Simulation summary

Calculations on amorphous La66Si19Zr15 oxide with r2SCAN+rVV10 (remark: a learned potential made the glass) yield a harmonic heat capacity (100 K) of 0.182 J/(g K), a harmonic heat capacity (150 K) of 0.258 J/(g K), a harmonic heat capacity (200 K) of 0.313 J/(g K), a harmonic heat capacity (250 K) of 0.351 J/(g K), a harmonic heat capacity (300 K) of 0.379 J/(g K) and a harmonic heat capacity (400 K) of 0.415 J/(g K).
Calculations on Si0.25Te0.5Se0.25 glass with r2SCAN+rVV10 (remark: a learned potential made the glass) yield a harmonic heat capacity (100 K) of 0.184 J/(g K), a harmonic heat capacity (150 K) of 0.216 J/(g K), a harmonic heat capacity (200 K) of 0.235 J/(g K), a harmonic heat capacity (250 K) of 0.247 J/(g K), a harmonic heat capacity (300 K) of 0.255 J/(g K) and a harmonic heat capacity (400 K) of 0.263 J/(g K).
Calculations on Te43Ge40In17 glass with r2SCAN+rVV10 (remark: a learned potential made the glass) yield a harmonic heat capacity (500 K) of 0.238 J/(g K) and a harmonic heat capacity (600 K) of 0.239 J/(g K).
With r2SCAN+rVV10, we obtain for Nb2O5-ZrO2 glass (43.9 mol% Nb2O5, balance ZrO2) (remark: a learned potential made the glass) a harmonic heat capacity (500 K) of 0.565 J/(g K) and a harmonic heat capacity (600 K) of 0.585 J/(g K).
With r2SCAN+rVV10, we obtain for Se83Ag17 glass (remark: a learned potential made the glass) a harmonic heat capacity (500 K) of 0.293 J/(g K) and a harmonic heat capacity (600 K) of 0.295 J/(g K).
With r2SCAN, we obtain for glassy Zr78Nb22 (remark: a learned potential made the glass) a harmonic heat capacity (500 K) of 0.269 J/(g K) and a harmonic heat capacity (600 K) of 0.270 J/(g K).
Calculations on Al0.54Hf0.46O1.03N0.46 glass with r2SCAN+rVV10 (remark: a learned potential made the glass) yield a harmonic heat capacity (100 K) of 0.132 J/(g K), a harmonic heat capacity (150 K) of 0.207 J/(g K), a harmonic heat capacity (200 K) of 0.271 J/(g K), a harmonic heat capacity (250 K) of 0.323 J/(g K), a harmonic heat capacity (300 K) of 0.362 J/(g K) and a harmonic heat capacity (400 K) of 0.416 J/(g K).
With r2SCAN+rVV10, we obtain for Te56Sb21Ag15Se8 glass (remark: a learned potential made the glass) a harmonic heat capacity (500 K) of 0.207 J/(g K) and a harmonic heat capacity (600 K) of 0.208 J/(g K).
Calculations on SnO2-MgO-Ga2O3 glass (28.9 mol% MgO and 11.1 mol% Ga2O3, balance SnO2) with r2SCAN+rVV10 (remark: a learned potential made the glass) yield a harmonic heat capacity (100 K) of 0.175 J/(g K), a harmonic heat capacity (150 K) of 0.270 J/(g K), a harmonic heat capacity (200 K) of 0.346 J/(g K), a harmonic heat capacity (250 K) of 0.403 J/(g K), a harmonic heat capacity (300 K) of 0.445 J/(g K) and a harmonic heat capacity (400 K) of 0.498 J/(g K).
Calculations on amorphous Ta53Zr47 with r2SCAN (remark: a learned potential made the glass; some cells are partly ordered) yield a harmonic heat capacity (100 K) of 0.136 J/(g K), a harmonic heat capacity (150 K) of 0.158 J/(g K), a harmonic heat capacity (200 K) of 0.167 J/(g K), a harmonic heat capacity (250 K) of 0.171 J/(g K), a harmonic heat capacity (300 K) of 0.174 J/(g K) and a harmonic heat capacity (400 K) of 0.176 J/(g K).
With r2SCAN+rVV10, we obtain for Al2O3-doped SiO2 glass (23.5 mol% Al2O3) (remark: a learned potential made the glass) a harmonic heat capacity (100 K) of 0.264 J/(g K), a harmonic heat capacity (150 K) of 0.421 J/(g K), a harmonic heat capacity (200 K) of 0.554 J/(g K), a harmonic heat capacity (250 K) of 0.664 J/(g K), a harmonic heat capacity (300 K) of 0.756 J/(g K) and a harmonic heat capacity (400 K) of 0.894 J/(g K).
With r2SCAN+rVV10, we obtain for S50Ge39Si11 glass (remark: a learned potential made the glass) a harmonic heat capacity (100 K) of 0.274 J/(g K), a harmonic heat capacity (150 K) of 0.359 J/(g K), a harmonic heat capacity (200 K) of 0.411 J/(g K), a harmonic heat capacity (250 K) of 0.444 J/(g K), a harmonic heat capacity (300 K) of 0.465 J/(g K) and a harmonic heat capacity (400 K) of 0.489 J/(g K).
With r2SCAN+rVV10, we obtain for amorphous Si6Se94 (remark: a learned potential made the glass) a harmonic heat capacity (100 K) of 0.230 J/(g K), a harmonic heat capacity (150 K) of 0.270 J/(g K), a harmonic heat capacity (200 K) of 0.291 J/(g K), a harmonic heat capacity (250 K) of 0.303 J/(g K), a harmonic heat capacity (300 K) of 0.310 J/(g K) and a harmonic heat capacity (400 K) of 0.318 J/(g K).
Calculations on Bi2O3-ZrO2 glass (33.3 mol% Bi2O3, balance ZrO2) with r2SCAN+rVV10 (remark: a learned potential made the glass; the cells have voids) yield a harmonic heat capacity (500 K) of 0.353 J/(g K) and a harmonic heat capacity (600 K) of 0.362 J/(g K).
With r2SCAN, we obtain for glassy Al0.9Y0.1 (remark: a learned potential made the glass; some cells are partly ordered) a harmonic heat capacity (100 K) of 0.383 J/(g K), a harmonic heat capacity (150 K) of 0.529 J/(g K), a harmonic heat capacity (200 K) of 0.609 J/(g K), a harmonic heat capacity (250 K) of 0.654 J/(g K), a harmonic heat capacity (300 K) of 0.681 J/(g K) and a harmonic heat capacity (400 K) of 0.710 J/(g K).
With r2SCAN+rVV10, we obtain for Al0.69Si0.31O0.97N0.46 glass (remark: a learned potential made the glass) a harmonic heat capacity (500 K) of 0.996 J/(g K) and a harmonic heat capacity (600 K) of 1.06 J/(g K).
With r2SCAN+rVV10, we obtain for Ta2O5/La2O3-doped HfO2 glass (11.4 mol% Ta2O5 and 2.9 mol% La2O3) (remark: a learned potential made the glass) a harmonic heat capacity (500 K) of 0.325 J/(g K) and a harmonic heat capacity (600 K) of 0.336 J/(g K).
Calculations on amorphous Co74B20P6 with r2SCAN (remark: a learned potential made the glass) yield a harmonic heat capacity (100 K) of 0.226 J/(g K), a harmonic heat capacity (150 K) of 0.324 J/(g K), a harmonic heat capacity (200 K) of 0.384 J/(g K), a harmonic heat capacity (250 K) of 0.422 J/(g K), a harmonic heat capacity (300 K) of 0.448 J/(g K) and a harmonic heat capacity (400 K) of 0.477 J/(g K).
With r2SCAN+rVV10, we obtain for Nb2O5/Ta2O5-doped TiO2 glass (11.5 mol% Nb2O5 and 3.4 mol% Ta2O5) (remark: a learned potential made the glass) a harmonic heat capacity (500 K) of 0.695 J/(g K) and a harmonic heat capacity (600 K) of 0.721 J/(g K).
With r2SCAN+rVV10, we obtain for S50Te45As5 glass (remark: a learned potential made the glass) a harmonic heat capacity (500 K) of 0.315 J/(g K) and a harmonic heat capacity (600 K) of 0.317 J/(g K).
With r2SCAN, we obtain for glassy W0.8Ni0.2 (remark: a learned potential made the glass; some cells are partly ordered) a harmonic heat capacity (500 K) of 0.154 J/(g K) and a harmonic heat capacity (600 K) of 0.155 J/(g K).
With r2SCAN+rVV10, we obtain for Se43Te22Sb19Ge16 glass (remark: a learned potential made the glass) a harmonic heat capacity (500 K) of 0.254 J/(g K) and a harmonic heat capacity (600 K) of 0.255 J/(g K).
Calculations on glassy Ta65Ir21Si14 with r2SCAN (remark: a learned potential made the glass) yield a harmonic heat capacity (500 K) of 0.151 J/(g K) and a harmonic heat capacity (600 K) of 0.152 J/(g K).
With r2SCAN, we obtain for Mo54B40P6 glass (remark: a learned potential made the glass) a harmonic heat capacity (500 K) of 0.389 J/(g K) and a harmonic heat capacity (600 K) of 0.400 J/(g K).